r2SCAN predicts that CaZnGa (P63/mmc) has an electric field gradient V_zz at Zn of 10.3 ×10²¹ V/m², a zinc electric field gradient (EFG) asymmetry parameter of 0.00, an unsigned quadrupole coupling constant (QCC) of Zn of 30.3 MHz, a highest nuclear quadrupole resonance frequency of zinc of 9.08 MHz, an electric field gradient V_zz at Ga of 10.5 ×10²¹ V/m² and a gallium electric field gradient (EFG) asymmetry parameter of 0.00. r2SCAN gives Co5 Nb1 Ti4 (P4/mmm, #123) an electric field gradient V_zz at Nb of 0.65 ×10²¹ V/m², a niobium electric field gradient (EFG) asymmetry parameter of 0.00, an unsigned quadrupole coupling constant (QCC) of Nb of 5.00 MHz and a highest nuclear quadrupole resonance frequency of niobium of 0.834 MHz. r²SCAN+rVV10 gives Cs3Zn(NO3)I4 (Pnma) an electric field gradient V_zz at Zn of 0.98 ×10²¹ V/m², a zinc electric field gradient (EFG) asymmetry parameter of 0.35, an unsigned quadrupole coupling constant (QCC) of Zn of 2.89 MHz, a highest nuclear quadrupole resonance frequency of zinc of 0.847 MHz, an electric field gradient V_zz at N of -0.159 ×10²¹ V/m² and a nitrogen electric field gradient (EFG) asymmetry parameter of 0.15. r2SCAN gives Sc3Hf3MnSb2 (P-62m) an electric field gradient V_zz at Sb of 0.80 ×10²¹ V/m², an antimony electric field gradient (EFG) asymmetry parameter of 0.00, an unsigned quadrupole coupling constant (QCC) of Sb of 10.5 MHz and a highest nuclear quadrupole resonance frequency of antimony of 3.14 MHz. r²SCAN+rVV10 gives NaSn2As2 (R-3m) an electric field gradient V_zz at As of -4.33 ×10²¹ V/m², an arsenic electric field gradient (EFG) asymmetry parameter of 0.00, an unsigned quadrupole coupling constant (QCC) of As of 32.5 MHz and a highest nuclear quadrupole resonance frequency of arsenic of 16.3 MHz. r2SCAN predicts that Ba1 Pt1 Zn2 (Cmcm, #63) has an electric field gradient V_zz at Ba of -11.1 ×10²¹ V/m², a barium electric field gradient (EFG) asymmetry parameter of 0.83, an unsigned quadrupole coupling constant (QCC) of Ba of 63.1 MHz, a highest nuclear quadrupole resonance frequency of barium of 34.9 MHz, an electric field gradient V_zz at Zn of 6.62 ×10²¹ V/m² and a zinc electric field gradient (EFG) asymmetry parameter of 0.19. r²SCAN+rVV10 gives Ba1 Cu2 S1 Se3 Si1 (P1, #1) an electric field gradient V_zz at S of 9.43 ×10²¹ V/m², a sulfur electric field gradient (EFG) asymmetry parameter of 0.61, an unsigned quadrupole coupling constant (QCC) of S of 15.8 MHz and a highest nuclear quadrupole resonance frequency of sulfur of 8.38 MHz. r2SCAN predicts that C1 N1 O1 Ti6 (P42nm, #102) has an electric field gradient V_zz at N of 0.19 ×10²¹ V/m², a nitrogen electric field gradient (EFG) asymmetry parameter of 0.61, an unsigned quadrupole coupling constant (QCC) of N of 0.095 MHz and a highest nuclear quadrupole resonance frequency of nitrogen of 0.085 MHz.